First-principles data

spinel zinc cobaltite was studied in r2SCAN+U, where its cell volume equals 525.3 Å³, its number of atoms in the cell equals 56 and its volume per atom equals 9.380 Å³.
CaRu2ZrO6 (R32, no. 155) was studied in DFT (LDA) (remark: doubtful), where its cell volume (hexagonal axes) equals 317.0 Å³ and its number of formula units Z equals 3.